DFT results

r²SCAN gives Ga₅IrTi₆ (No. 71) a gallium 4p occupation number per atom of 2.5 and an E_F-referenced center of mass of the occupied Ga 4p partial DOS of -3.27 eV.